We ran r²SCAN on Co$_3$FeMo$_2$ in P6$_3$/mmc, No. 194 and found that its magnetisation μ$_{0M}$ is 1.22 T and its P(E$_F$) is -37 %.
When Ni$_2$SrF$_8$ in C2, No. 5 is calculated with r2SCAN+U, the magnetisation μ$_{0M}$ is 0.17 T.